DFT results

Compound  Space group  Method  Result
hexagonal PdRb2F6  No. 186  BSE on r²SCAN  linear dichroism in F K-edge XAS 0.45 Mb; BSE core-exciton binding energy of the first F K-edge peak 4.6 eV
monoclinic C14H9ClN4O2  No. 4  r²SCAN+rVV10  EFG V_zz (Cl) 35.2 ×10²¹ V/m²; (V_xx − V_yy)/V_zz at the Cl site 0.12; size of the Cl NMR quadrupolar coupling C_Q 69.5 MHz; highest nuclear quadrupole resonance frequency of chlorine 34.9 MHz
tetragonal PuOBr  No. 129  r2SCAN  effective mass of holes in the a–b plane 22 m₀; hole effective mass along c 45 m₀
PbWO4(101) (scheelite type) covered by Ir(001)  -  r²SCAN+rVV10 with HSE06 band edges  n-type SBH 2.49 eV
monoclinic Fe3Sr5F19  No. 9  r²SCAN+U  ΔE_hull 10 meV/atom; mass density 4.29 g cm⁻³
monoclinic TlCuSO5H  No. 11  HSE06  calculated lowest direct bandgap 3.94 eV; calculated band gap with SOC 3.88 eV
monoclinic C16H10F4O2S2  No. 15  r²SCAN+rVV10  EFG V_zz (O) -17.6 ×10²¹ V/m²; (V_xx − V_yy)/V_zz at the O site 0.25; size of the O NMR quadrupolar coupling C_Q 10.9 MHz; highest nuclear quadrupole resonance frequency of oxygen 3.22 MHz; EFG V_zz (S) 15.5 ×10²¹ V/m²; (V_xx − V_yy)/V_zz at the S site 0.46
hexagonal Zr2B2C  No. 194  r2SCAN  bulk resistivity at room temperature 10 μΩ·cm